First-principles data

## InAuNiSn in C2/m
DFT-PBEsol results
remark: without LO-TO splitting
top zone-centre optical mode: 235 cm^-1